formula & symmetry & case & theory & remark & result \\
\hline
Cd$_2$Pb$_3$O$_8$ & C2/m & - & r²SCAN shifted to the HSE06 gap & - & computed absorption onset relative to the band gap 0.52 eV; energy at which direct absorption first reaches 10 per micrometre 2.80 eV; α$_{direct}$ at λ = 589 nm 2.6 per μm; ideal solar conversion efficiency of a 0.5 micron thick PV cell without phonon-assisted absorption 17.4 % \\
Cu$_2$SeCl$_2$ & C2/c & - & r²SCAN & - & atomic volume 19.4 A^3/atom \\
rhombohedral ZnTi(SO$_{4}$)$_{3}$ & R3c, no. 161 & - & r²SCAN & - & first-order pressure coefficient of the electronic gap 67.1 meV/GPa; computed bandgap volume deformation potential α$_V$ -4.05 eV; computed dE_g^dir/d ln V -3.98 eV; incompressibility K 60.4 GPa \\
PdTlBr$_3$ & C2/c & - & r²SCAN & - & r2SCAN-calculated gap in the absence of spin-orbit effects 0.76 eV \\
BaLu2CuO5 & Pnma & - & r²SCAN+U & - & convex hull distance ΔE$_{hull}$ 0.0 meV atom⁻¹; density ρ 8.86 g/cm^3 \\
AlInY$_2$C & P4/mmm & - & r²SCAN & - & real permittivity ε′ at 633 nm -0.51; ε$_2$ at 633 nm 25 \\
Zn$_2$SiGeP$_3$Sb & P1 & - & PBEsol & - & formation enthalpy -0.15 eV per atom \\
K2Ag2MgCl6 & R-3m & - & r²SCAN+rVV10 & - & effective mass of holes in the a–b plane 1.9 m_0 \\
HfFeBi$_2$O$_6$ & P2$_1$/c & - & r²SCAN+U & - & electron effective mass m* 1.10 m_0 \\
V$_6$CO$_2$ & P$\bar{3}$1m & - & HSE06 & doubtful: it includes the strain energy of another functional's geometry & formation enthalpy -1.09 eV per atom \\
ZnCd$_2$O$_3$(110) & Imm2 & terminated by a half-occupied layer of O, with Cd beneath & r²SCAN & - & shift of the outer O atoms toward the vacuum, relative to the slab midplane -0.31 Å \\
ScTlGeI$_6$ & P312 & - & r²SCAN+rVV10 & - & E(VB) − E(VB−1) 0.50 eV \\
Au$_9$Ag$_2$Ca$_3$ & Immm & - & r²SCAN & - & N(E$_F$) 0.25 per eV per atom \\
MoWV$_2$C$_3$ & Cm & - & r²SCAN & - & interband contribution to ε$_2$ at 0.5 eV 68; interband contribution to ε$_2$ at 0.75 eV 51; interband contribution to ε$_2$ at 1 eV 52; interband contribution to ε$_2$ at 1.25 eV 40; interband contribution to ε$_2$ at 1.5 eV 31; interband contribution to ε$_2$ at 2 eV 21 \\
Pd$_2$YLa$_2$ & P4/mbm & - & r²SCAN & - & reflectance (λ = 450 nm) 50 %; reflectance (λ = 550 nm) 53 %; reflectance (λ = 633 nm) 55 %; reflectance (λ = 650 nm) 56 % \\
NbGeC$_2$ & P3m1 & +1% biaxial strain parallel to (0001) & r²SCAN & - & atomic volume 13.3 A^3/atom \\